Computed values

When AuInPd2 (space group P4/mmm, No. 123) is calculated with N12, the unit-cell volume is 66.55 Å³ and the number of atoms in the cell is 4.
When Cd4Se5Zn (space group R3m, No. 160) is calculated with PET-MAD-S 1.6 (machine-learned potential), the unit-cell volume (hexagonal axes, 30 atoms) is 827.5 Å³.
We ran PBE on Pb2S3Sn (space group I4/mmm, No. 139) and found that its unit-cell volume (12 atoms) is 317.0 Å³.
We ran r2SCAN on O13Sn3Ta2Zn2 (space group P-1, No. 2) and found that its unit-cell volume (Z = 2) is 471.6 Å³.
We ran r2SCAN+rVV10 on niobium dioxide chloride (NbO2Cl) (space group Ama2, No. 40) and found that its unit-cell volume is 291.0 Å³ and its number of atoms in the cell is 16.
When Ca2TiO4 (space group P21) is calculated with r2SCAN, the unit-cell volume (Z = 2) is 220.1 Å³.
When Sn3Te4 (space group R-3m, No. 166) is calculated with LDA, the unit-cell volume (hexagonal axes) is 648.9 Å³ and the number of formula units Z is 3.
When BCu2Nb2 (space group Cm, No. 8) is calculated with r2SCAN, the unit-cell volume (160 atoms) is 2062 Å³.